{"compound": "NdPtAl3", "space_group": "I4mm", "system": "species: Mg, start: crystal", "method": "DFT (PBEsol)", "remark": "the crystal is unstable", "energy released on reaction with solid magnesium [eV per Mg atom]": 0.09}